tri-α-PbO2-type ZnTa2O6; r2SCAN; orientation-averaged linear expansion coefficient α(300 K): 6.1 ×10⁻⁶ K⁻¹; mean CLTE, 300 K to 1000 K: 7.2 ×10⁻⁶ K⁻¹; direction-averaged linear thermal expansivity at 300 K from a full quasi-harmonic calculation: 6.3 ×10⁻⁶ K⁻¹; mean Gruneisen coefficient γ(300 K): 1.17; thermal pressure coefficient at 300 K: 3.2 MPa/K; ZPE-induced relative change in equilibrium volume: 0.55 % of volume
Ba2ZrTiO6 [No. 225]; r2SCAN; orientation-averaged linear expansion coefficient α(300 K): 11.2 ×10⁻⁶ K⁻¹; mean CLTE, 300 K to 1000 K: 12.3 ×10⁻⁶ K⁻¹; direction-averaged linear thermal expansivity at 300 K from a full quasi-harmonic calculation: 12.3 ×10⁻⁶ K⁻¹; mean Gruneisen coefficient γ(300 K): 2.27; thermal pressure coefficient at 300 K: 5.6 MPa/K; ZPE-induced relative change in equilibrium volume: 0.67 % of volume